Calculated properties

Within the study of adsorption in HSE06+D4 (starting from r2SCAN's structures), a (0001) slab of NiIr3B3 (space group R-3) is found to have a HSE06-D4 Ead of H of -0.73 eV, a HSE06-D4 Ead of S of -1.94 eV and a ΔE_H* − ΔE_S* at the HSE06-D4 level of 1.21 eV.
Within r2SCAN+rVV10, glassy Sb55Sn7Se38 (remark: a learned potential made the glass; its conductivities tend to be high) is found to have a Cahill–Pohl κ_min at 300 K of 0.29 W/m·K, a Cahill–Pohl κ_min in the high-temperature limit of 0.29 W/m·K, a P-wave velocity VP of 2.48 km/s and a transverse sound velocity vt of 1.34 km/s.
Within r2SCAN meta-GGA, SrCo2NbN3 (space group Cmc2_1) is found to have an E_f of -0.47 eV/atom.
Within r2SCAN meta-GGA, ScPtNiCu (space group Pmmm) is found to have a D(E) averaged from about 0.2 eV below to about 0.2 eV above EF of 0.227 states/eV per atom and an average Fermi velocity of 4.136 10⁵ m/s.